[SG4] Sr2ZrTaO6 in Fm-3m: cell volume (Z = 4) = 542.7 Å³, volume per atom = 13.57 Å³
[r2SCAN+rVV10] PbI2 in P-62m: unit-cell volume = 323.3 Å³, number of atoms in the cell = 9
[LDA] ScInN2 in C2/m: cell volume V (16 atoms) = 185.9 Å³
[PBEsol] Zr2Ag2AlGa in P-6m2 (remark: doubtful: it relaxed to a cell whose proportions differ from the given one's by over 8%): unit cell volume = 107.7 Å³, number of formula units Z = 1, volume per atom = 17.94 Å³
[SOGGA] Zr2Ti2Zn in Cmmm: conventional cell volume = 364.3 Å³, number of formula units Z = 4
[PET-OMat (a learned potential that was trained on PBE), at its own relaxed structure and not DFT's] NaBO2 in R-3c: cell volume (hexagonal axes, Z = 18) = 821.5 Å³
[r2SCAN+rVV10] HoIr in Pm-3m: cell volume = 38.32 Å³, number of formula units Z = 1
[HSEsol] Tl3AsSe3 in R3m: conventional cell volume (hexagonal axes) = 595.8 Å³, number of formula units Z = 3
[r2SCAN+rVV10] KEu2I5 in P21/c: volume of the conventional unit cell = 1231 Å³, number of formula units Z = 4
[optPBE-vdW] LuScBiTe in P1: cell volume (12 atoms) = 337.1 Å³
[r2SCAN+rVV10] Nb2Ru in Fmmm: unit cell volume (Z = 4) = 197.0 Å³
[HISS] YMn2Ga2C in P4/mmm: unit cell volume = 93.76 Å³, number of formula units Z = 1
[PBEsol] BaIr2BAs in I4mm: cell volume (Z = 2) = 187.9 Å³
[CHGNet 0.3.0 (machine-learned potential)] CdMgS2 in P3m1: cell volume V = 197.9 Å³, number of formula units Z = 2
[r2SCAN] KTlAgF6 in C2: conventional cell volume = 329.9 Å³, number of formula units Z = 2
[r2SCAN+rVV10] K6Na2LiSb3Se6S6 in Fmm2: volume of the unit cell = 2605 Å³, number of formula units Z = 4, volume per atom = 27.14 Å³
[r2SCAN] Ho2Ti2O7 pyrochlore: unit-cell volume (88 atoms) = 1016 Å³
[PBE] Zr5Fe2B2C5 in Cmmm: unit-cell volume (28 atoms) = 337.1 Å³
[SevenNet-0 (machine-learned potential)] YSc7N8 in R-3m: volume of the conventional unit cell (hexagonal axes) = 572.4 Å³, number of formula units Z = 3
[LDA] ZnWO4 in P2/c: conventional cell volume (12 atoms) = 127.6 Å³, volume per atom = 10.63 Å³
[PET-MAD-S 1.6 (machine-learned potential)] TiRhAgSn in F-43m: conventional cell volume (Z = 4) = 267.0 Å³
[r2SCANh] geikielite (MgTiO3) in R-3: unit-cell volume (hexagonal axes) = 304.5 Å³, number of formula units Z = 6
[PET-OMat-S (machine-learned potential)] CdBeZn2S4 in I-42m: cell volume V (Z = 2) = 316.8 Å³
[r2SCAN] Ca4Te3O in Pm-3m: unit-cell volume (Z = 1) = 232.0 Å³